Q: What does a dielectric-dependent hybrid+SOC give for β-AlGaO3/β-AlGa0.5In0.5O3 on β-Ga2O3(−201)?
A: The conduction band offset ΔEc (positive if lower in the first layer) is -0.520 eV, the calculated energy gap of the first layer is 6.054 eV and the calculated energy gap of the second layer is 5.128 eV.

Q: What does HSE06+SOC give for Si0.9375Ge0.03125Sn0.03125/Si0.75Ge0.25 on Ge(001)?
A: The conduction band offset ΔEc (positive if lower in the first layer) is 0.096 eV, the valence band offset ΔEv (positive if lower in the second layer) is -0.070 eV, the calculated energy gap of the first layer is 0.511 eV and the calculated energy gap of the second layer is 0.537 eV.

Task: estimate the HSE06+SOC result for AlSb0.8125As0.1875/Ga0.375In0.625Sb on AlSb(001).
Answer: conduction band offset ΔEc (positive if lower in the first layer) -0.529 eV, valence band offset ΔEv (positive if lower in the second layer) -0.624 eV, calculated energy gap of the first layer 1.362 eV and calculated energy gap of the second layer 0.210 eV

Task: estimate the HSE06+SOC result for In0.5625Al0.0625Ga0.375As/In0.3125Al0.6875As0.4375P0.5625 on InP(001).
Answer: conduction band offset ΔEc (positive if lower in the first layer) 0.620 eV, valence band offset ΔEv (positive if lower in the second layer) 0.376 eV, calculated energy gap of the first layer 0.691 eV and calculated energy gap of the second layer 1.69 eV

Task: estimate the HSE06+SOC result for In0.1875Al0.8125As0.5625P0.4375/Ga0.8125In0.1875As on Ga0.8125In0.1875As(110).
Answer: conduction band offset ΔEc (positive if lower in the first layer) -0.404 eV, valence band offset ΔEv (positive if lower in the second layer) -0.584 eV, calculated energy gap of the first layer 1.968 eV and calculated energy gap of the second layer 0.980 eV

As measured, the interface of GaSb with AlSb has a conduction band offset of 0.5 eV (in size, superlattice, photoemission) and a valence band offset of 0.4 eV (GaSb's edge is the higher, superlattice).
Q: What does HSE06+SOC give for GaSb/AlSb on GaSb(001)?
A: The conduction band offset ΔEc (positive if lower in the first layer) is 0.417 eV, the valence band offset ΔEv (positive if lower in the second layer) is 0.450 eV, the calculated energy gap of the first layer is 0.589 eV and the calculated energy gap of the second layer is 1.46 eV.

Task: estimate the HSE06+SOC result for Ga0.3125Al0.6875Sb/Ga0.125In0.875As on GaSb(001).
Answer: conduction band offset ΔEc (positive if lower in the first layer) -1.393 eV, valence band offset ΔEv (positive if lower in the second layer) 0.276 eV, calculated energy gap of the first layer 1.335 eV and calculated energy gap of the second layer 0.218 eV

Task: estimate the a dielectric-dependent hybrid+SOC result for β-Ga1.5Al0.5O3/β-Ga0.75Al1.25O3 on β-Al0.25Ga1.75O3(010).
Answer: conduction band offset ΔEc (positive if lower in the first layer) 0.810 eV, calculated energy gap of the first layer 5.513 eV and calculated energy gap of the second layer 6.448 eV

Q: What does a dielectric-dependent hybrid+SOC give for β-Ga1.5In0.5O3/β-Al0.25In0.25Ga1.5O3 on β-Ga1.5In0.5O3(−201)?
A: The conduction band offset ΔEc (positive if lower in the first layer) is 0.120 eV, the calculated energy gap of the first layer is 4.421 eV and the calculated energy gap of the second layer is 4.637 eV.

Task: estimate the a dielectric-dependent hybrid+SOC result for β-In0.25Al0.75GaO3/β-AlGaO3 on β-AlGaO3(010).
Answer: conduction band offset ΔEc (positive if lower in the first layer) 0.654 eV, calculated energy gap of the first layer 5.665 eV and calculated energy gap of the second layer 6.405 eV

Task: estimate the HSE06+SOC result for InP0.25As0.75/InAs on GaSb(001).
Answer: conduction band offset ΔEc (positive if lower in the first layer) -0.120 eV, valence band offset ΔEv (positive if lower in the second layer) -0.052 eV, calculated energy gap of the first layer 0.435 eV and calculated energy gap of the second layer 0.263 eV

Task: estimate the a dielectric-dependent hybrid+SOC result for LaScO3/Sr0.5Pb0.5Zr0.25Hf0.75O3 on LaScO3(001) (remark: this method failed a lab check: barrier for electrons).
Answer: conduction band offset ΔEc (positive if lower in the first layer) -1.116 eV